We ran PET-OMat-S (machine-learned potential) on MgSrSe₂ in R3̄m, no. 166 and found that its lowest optical phonon frequency at Γ (imaginary shown as negative) is 108.7 cm⁻¹.
We ran r2SCAN+rVV10 with HSE06 band edges on Br vacancy in Mg2BrCl3 in R-3m (in the growth that favours it most) (remark: further charges may be stable) and found that its ΔEf(q = +1) with the Fermi energy at the VBM is -2.76 eV, its ΔEf(q = 0) with the Fermi energy at the VBM is 1.61 eV and its ΔEf(q = -1) with the Fermi energy at the VBM is 6.62 eV.
We ran r2SCAN on Pd₆Ba₂GeSb in C2/m, no. 12 and found that its interband ε2 at 0.5 eV is 41, its interband ε2 at 0.75 eV is 28, its interband ε2 at 1 eV is 18, its interband ε2 at 1.25 eV is 18, its interband ε2 at 1.5 eV is 16 and its interband ε2 at 2 eV is 17.
When VZrP in P4/nmm, no. 129 is calculated with r2SCAN, the average interband ε₂ between 800 and 2500 nm is 33.
When ZrCoCuS₄ in Imma, no. 74 is calculated with r2SCAN with spin–orbit coupling (remark: The undoped crystal's own electrons and holes change the coefficient by 10 μV/K or more up to 10¹⁸ per cm³ at 300 K, up to 10²⁰ at 600 K and up to 10²⁰ at 900 K, and the second set's often at heavier doping and lower temperature too. Those values, of which some even have their sign reversed, hang on the gap, and on giving electrons and holes the same relaxation time. r2SCAN usually makes a gap too narrow), the thermoelectric power of the undoped crystal at 300 K is -54 μV/K, the thermoelectric power of the undoped crystal at 600 K is -38 μV/K and the thermoelectric power of the undoped crystal at 900 K is -36 μV/K.
We ran vdW-DF-C09 on AgO2F6 in P-1 (at 1 GPa) and found that its largest atomic spin magnetic moment is 0.443 μ_B.
When Ni4Pt4Ga in I4/mmm is calculated with r2SCAN, the absolute value of the spin moment μS at the Ni site (SOC included) is 0.78 μ_B, the absolute value of the spin moment μS at the Pt site (SOC included) is 0.21 μ_B and the total spin magnetization with SOC is 3.62 μB per formula unit.
We ran RPBE on FeGa₃ (iron trigallide) in P4₂/mnm, no. 136 and found that its computed electronic band gap is 0.48 eV.
We ran r2SCAN+U on CoPO₄ (cobalt(III) phosphate) in C222₁, no. 20 and found that its 3d-projected electron count per Co site in the occupied bands is 6.8, its occupied Co 3d band center relative to the valence band maximum is -4.26 eV, its 3p-projected electron count per P site in the occupied bands is 1.0, its occupied P 3p band center relative to the valence band maximum is -5.03 eV, its 2p-projected electron count per O site in the occupied bands is 5.0 and its occupied O 2p band center relative to the valence band maximum is -2.83 eV.
When SnInZr in Cmcm, no. 63 is calculated with r2SCAN, the rms Fermi velocity is 5.98 10⁵ m/s, the plasma frequency ωp along a is 4.40 eV, the b-axis plasma frequency is 3.89 eV and the plasma frequency along the c axis is 4.66 eV.
When Sr6Y2Al4O15 in C2 (at 300 K) is calculated with r2SCAN, the phonon frequency below which 90% of the heat is carried is 416 cm⁻¹.
We ran r2SCAN on a neutral O vacancy defect in Ba₂TiO₄ (barium orthotitanate) in P2₁/c, no. 14 (lattice site 4e, (x, y, z) = (0.28, 0.01, 0.57), at the O-rich chemical potential) and found that its unrelaxed defect formation energy is 6.51 eV and its change in total magnetic moment is 0.0 μ_B.